r2SCAN-L predicts that Ga3AlN3As (P3m1) has a DOS within ~0.2 eV of EF of 0.122 states/eV per atom.
r2SCAN+U predicts that In6 Mg1 O12 W1 (P-1) has a magnitude of ms(W) with SOC of 0.92 μB.